Simulation summary

[r²SCAN] wurtzite AlN, Be at the Al position neighboring Be at the Al position (Be_{Al}–Be_{Al}) (remark: the host may rearrange around Be_Al–Be_Al(+1)): (+/-) level relative to the valence band maximum = 0.19 eV
[r²SCAN] α-Al2O3 (R-3c), interstitial O neighboring Cl at the O position (O_{i}–Cl_{O}): (2+/+) level relative to the valence band maximum = 0.20 eV, (+/-) level relative to the valence band maximum = 2.98 eV
[HSE06] TeSeO4 (Cc), O vacancy (V_{O}), at (0.5, 0.25, 0.82), Wyckoff 4a: (-/2-) level relative to the valence band maximum = 3.61 eV, (-/2-) level's depth below the conduction band minimum = 0.58 eV
[DD-RSH-CAM] BiSb3O9 (P21/m), interstitial H (H_{i}) (remark: further charges may be stable): (+/0) level relative to the valence band maximum = 4.71 eV, (+/0) level's depth below the conduction band minimum = 0.05 eV
[HSE06] lead zirconium titanium oxide (Pb2ZrTiO6) (R3m), Nb at the Zr position (Nb_{Zr}): (+/0) level relative to the valence band maximum = 3.28 eV, (+/0) level's depth below the conduction band minimum = 0.62 eV, (0/-) level relative to the valence band maximum = 3.48 eV, (0/-) level's depth below the conduction band minimum = 0.42 eV
[DD-RSH-CAM] NaPrTe2 (Fd-3m), Te vacancy (remark: further charges may be stable; 4f levels left out): (2+/+) level relative to the valence band maximum = 1.58 eV, (2+/+) level's depth below the conduction band minimum = 0.28 eV
[DD-RSH-CAM] Sc2SeS2 (Immm), F on Se's site: (+/0) level relative to the valence band maximum = 2.43 eV, (+/0) level's depth below the conduction band minimum = 0.02 eV
[r2SCAN with HSE06 band edges] Ca4GeP4 (P42/nmc), Li at the Ca position (Li_{Ca}) (remark: further charges may be stable): (0/-) level relative to the valence band maximum = 0.25 eV, (0/-) level's depth below the conduction band minimum = 0.56 eV
[DD-RSH-CAM] cinnabar-type HgSe, Se vacancy (V_{Se}) (remark: further charges may be stable): (2+/0) level relative to the valence band maximum = 0.81 eV, (2+/0) level's depth below the conduction band minimum = 0.67 eV
[r2SCAN with HSE06 band edges] chalcopyrite ZnGeAs2 (I-42d), interstitial Ge (Ge_{i}): (2+/0) level relative to the valence band maximum = 0.65 eV, (2+/0) level's depth below the conduction band minimum = 0.38 eV
[r2SCAN with HSE06 band edges] RbNa2BO3 (Pmmn), B vacancy (V_{B}) (remark: further charges may be stable): (2-/3-) level relative to the valence band maximum = 4.66 eV, (2-/3-) level's depth below the conduction band minimum = 0.20 eV
[r2SCAN with HSE06 band edges] Ca4(CN2)N2 (Pnma), N vacancy (V_{N}), on the 4c site with fractional coordinates (0.5, 0.25, 0.62) (remark: further charges may be stable): (2+/+) level relative to the valence band maximum = 1.17 eV, (2+/+) level's depth below the conduction band minimum = 1.62 eV
[DD-RSH-CAM] magnesium vanadium nitride (Mg2VN3) (Cmc21), interstitial vanadium (remark: further charges may be stable): (4+/3+) level relative to the valence band maximum = 0.91 eV, (4+/3+) level's depth below the conduction band minimum = 2.84 eV, (3+/2+) level relative to the valence band maximum = 1.33 eV, (3+/2+) level's depth below the conduction band minimum = 2.42 eV, (2+/+) level relative to the valence band maximum = 2.63 eV, (2+/+) level's depth below the conduction band minimum = 1.11 eV
[HSE06] CaV2O6 (C2/m), O vacancy, site 4i at 0.09 0 0.73 (remark: further charges may be stable): (2+/+) level relative to the valence band maximum = 1.92 eV, (2+/+) level's depth below the conduction band minimum = 2.58 eV
[HSE06] Ruddlesden-Popper Ba2SnO4 (I4/mmm), Ba vacancy: (2+/-) level relative to the valence band maximum = 0.58 eV, (2+/-) level's depth below the conduction band minimum = 3.79 eV, (-/2-) level relative to the valence band maximum = 0.97 eV, (-/2-) level's depth below the conduction band minimum = 3.40 eV
[HSE06] 2H-MoS2 (P63/mmc), W on Mo's site next to interstitial H: (+/0) level relative to the valence band maximum = 0.93 eV, (+/0) level's depth below the conduction band minimum = 0.50 eV, (0/-) level relative to the valence band maximum = 1.20 eV, (0/-) level's depth below the conduction band minimum = 0.24 eV